Simulation summary

Q: What does r²SCAN+rVV10 give for FeVSe2 (P2_1/c)?
A: The energy above the ground-state hull is 81 meV atom⁻¹, the cohesive energy is 4.48 eV/atom and the density ρ is 5.54 g/cc.